Simulation summary

Crystal	Space group	Method	Unit cell volume [Å³]	Number of formula units Z
ZrTi2	Cmcm	r²SCAN	232.1	4